DFT results

Compound & Space group & Theory & Remark & Result \\
\hline
Ti2CoN & #63 & HISS & - & cell volume per atom 11.1 Å³ per atom \\
Ca2SrTi2O7 & #139 & r²SCAN & doubtful: two programs disagree under PBEsol & formation energy per atom -3.40 eV per atom \\